DFT-r2SCAN gives ZnNiGd (P$\bar{6}$2m) a mean atomic volume of 17.9 Å^3/atom.
vdW-DF-cx predicts that C15 Laves phase Ir$_2$Ce has a heat of formation of -0.74 eV per atom.
r2SCAN+rVV10 gives the 99Ru Mössbauer spectrum of La3RuBi (P63/mmc) a Ru isomer shift relative to Ru metal of 0.28 mm/s, a Ru quadrupole coupling constant of -0.93 mm/s, a V$_{zz}$(Ru) of -12.0 ×10²¹ V/m² and an EFG asymmetry parameter η at the Ru site of 0.00.
DFT-PBEsol gives RuZr$_2$N$_3$ (P$\bar{3}$m1) an elastic constant C$_{33}$ of 443.5 GPa, an elastic constant C$_{44}$ of 191.0 GPa, a Drude plasma energy ħω_p averaged over directions of 4.886 eV, a Drude ħω_p (ab-plane component) of 4.543 eV, a c-axis unscreened plasma energy of 5.509 eV and a mean ρ$_0$ × λ over crystal directions of 12.44 10⁻¹⁶ Ω m².
r2SCAN+rVV10 predicts that HgLaFrTe$_3$ (Cmcm) has a mercury 5d occupation number per atom of 9.9, a VBM-referenced center of mass of the occupied Hg 5d partial DOS of -6.75 eV, a lanthanum 5d occupation number per atom of 1.9, a lanthanum 4f occupation number per atom of 0.2, a VBM-referenced center of mass of the occupied La 4f partial DOS of -0.83 eV and a tellurium 5s occupation number per atom of 1.8.
DFT-r2SCAN gives Mn$_{23}$Yb$_6$ (Fm$\bar{3}$m) a mean atomic volume of 17.8 Å^3/atom.
DFT-r2SCAN gives NH$_4$ScAs$_2$O$_7$ (P2$_1$/c) a conduction-band effective mass at 4° from the c axis of 0.57 m0, an effective electron mass at 4° to the a* axis of 0.65 m0 and an electron effective mass along b of 0.68 m0.
PET-OMat-S (machine-learned potential) gives Ir$_2$VTaO$_8$ (Immm) (+0.5% isotropic strain within the (001) plane) a lowest optical phonon frequency at Γ (imaginary shown as negative) of 105.2 1/cm.
Ziman's formula (on r2SCAN's electron-phonon coupling, with PBEsol's spin-orbit correction) gives Rh$_3$Hf (Pm$\bar{3}$m) a temperature coefficient of the phonon-limited resistivity at 300 K (r2SCAN, with any spin-orbit correction) of 0.363 % per K.
DFT-r2SCAN predicts that niobium phosphide (P$\bar{6}$m2) has an imaginary part of the dielectric constant due to interband transitions at 3 eV of 15 and an imaginary part of the dielectric constant due to interband transitions at 5 eV of 16.
DFT (LDA) predicts that BiTl$_2$IrO$_8$ (Cmmm) has an electronic density of states near the Fermi level (within about 0.4 eV) of 0.368 states/eV per atom, a spin polarisation near the Fermi level of 9.96 % and a maximum site-projected spin moment of 0.461 Bohr magnetons.
DFT-r2SCAN predicts that Zn$_2$PdTa (P4/mmm) (remark: metallic, and in good metals electrons carry most of the heat) has a κ$_e$ (Wiedemann–Franz, 300 K) of 50 W m⁻¹ K⁻¹, a Pugh's ratio B/G of 2.99, a v$_l$ of 4.52 km/s, a v$_t$ of 2.17 km/s, an average sound speed v$_{avg}$ of 2.44 km/s, a θ$_D$ of 296 K and a minimum lattice thermal conductivity of 0.82 W m⁻¹ K⁻¹.
HSE06+SOC gives electrons in B-Nb2O5 (C2/c) a Seebeck coefficient at 600 K and a carrier concentration of 1e+18 cm⁻³ of -732 uV/K, a Seebeck coefficient at 600 K and a carrier concentration of 1e+19 cm⁻³ of -534 uV/K, a Seebeck coefficient at 600 K and a carrier concentration of 1e+20 cm⁻³ of -338 uV/K and a Seebeck coefficient at 600 K and a carrier concentration of 1e+21 cm⁻³ of -164 uV/K.
DFT-r2SCAN predicts that BiGa$_5$In$_5$ (P$\bar{6}$m2) has a N(E$_F$) including spin-orbit coupling of 0.30 per eV per atom.
DFT-r2SCAN gives TaNi2P (Pnma) a shortest Ni–P distance of 2.23 Å and a shortest Ta–P distance of 2.55 Å.
DFT-r2SCAN predicts that W$_5$V$_6$Nb (Immm) has a DOS at the Fermi level of 1.00 per eV per atom.
DFT-PBEsol gives aluminium tantalate (P2/c) (at the lattice parameters of AlVO$_4$) a lowest optical phonon frequency at Γ (imaginary shown as negative) of 123.1 1/cm, an average high-frequency dielectric constant of 4.605 and a directionally averaged long-wavelength refractive index of 2.146.
DFT-r2SCAN predicts that GaAg$_3$Sr$_2$ (Fmmm) has a V$_{zz}$(Ga) of 6.68 ×10²¹ V/m², an EFG asymmetry parameter η at the Ga site of 0.02, a magnitude of e²qQ/h at the Ga site of 27.6 MHz and a highest zero-field quadrupole resonance frequency of the Ga nuclei of 13.8 MHz.
r2SCAN with HSE06 band edges gives a Sb$_{Cu}$ center in Cu$_3$SbSe$_3$ (Pnma) (Wyckoff position 4c at (0.21, 0.25, 0.05)) (remark: further charges may be stable) a PL band width W(300 K) for electron capture by the +2 state of 0.24 eV.
DFT-HSE06 predicts that CoKBr$_2$F (P2$_1$/m) has a largest absolute integrated magnetization in any Co atomic sphere of 2.51 Bohr magnetons.
MACE-MPA-0 (machine-learned potential) gives scandium aluminate (R$\bar{3}$) a Voigt–Reuss–Hill shear modulus of 96.32 GPa, a Hill-averaged Young's modulus of 239.6 GPa, an elastic constant C$_{11}$ of 366.4 GPa, an elastic constant C$_{12}$ of 155.2 GPa, an elastic constant C$_{13}$ of 59.88 GPa and an elastic constant C$_{33}$ of 209.9 GPa. In the lab, ScAlO3 (perovskite, Pnma) shows a shear modulus of 140 GPa (isotropic aggregate).
DD-r2SCANH with spin-orbit coupling gives PbTiO3 (R3m) an offset of the lowest direct gap above the band gap computed with DD-r²SCANH of 0.08 eV.
DFT-r2SCAN gives KZn(BH4)Cl2 (P21/m) (remark: has imaginary modes) a most negative phonon frequency of -69 1/cm and a max. phonon frequency of 2561 1/cm.
MACE-MPA-0+D3(BJ) (machine-learned potential) predicts that MgGeAs$_2$O$_8$ (C2/m) has a lowest optical phonon frequency at Γ (imaginary shown as negative) of 141.2 1/cm.
PBEsol+SOC gives inverse Heusler CoMn$_2$Si (remark: doubtful) an electronic density of states near the Fermi level (within about 0.2 eV) of 0.783 states/eV per atom, a maximum site-projected spin moment of 2.617 Bohr magnetons and a largest orbital moment magnitude on any atom of 0.027 Bohr magnetons.
HSEsol gives MgAl2Te4 (I-4) a heat of formation of -0.70 eV per atom.
ωB97X gives Mn2HfTeO8 (Cmmm) (spins alternating (001) planes) a calculated E$_{gap}$ of 7.84 eV.
DFT-HSE06 gives a FeRu$_2$V$_5$(100) slab (I4/mmm) (thickness t = 4.1 Å) an electronic density of states near the Fermi level (within about 0.2 eV) of 0.595 states/eV per atom.
DFT-r2SCAN gives CoBe8Ga (R3m) a G of 143 GPa and a modulus of elasticity of 321 GPa.
r2SCAN+rVV10 gives orthorhombic Zn$_2$PN$_3$(100) with a HfO$_2$(011) [Pbca] overlayer, coincidence cell 2 a separation work of 1.73 J m-2, a minimum distance across the interface d$_{min}$ of 1.93 Å and an interface dipole of 0.110 eV.
DFT-r2SCAN gives Zr4IrPd (P4/mcc) a mean atoms-in-molecules (AIM) charge on Zr of 0.97 e, a mean atoms-in-molecules (AIM) charge on Ir of -2.24 e and a mean atoms-in-molecules (AIM) charge on Pd of -1.65 e.
r2SCAN+D3(BJ) predicts that a Te$_{S}^{0}$ center (next to 3 Hf) in SnHfS$_2$Te$_2$ (P3m1) (24-site supercell) has an average nearest-neighbor outward relaxation at the defect site of 0.096 Å and a greatest distance moved by any host atom of 0.116 Å.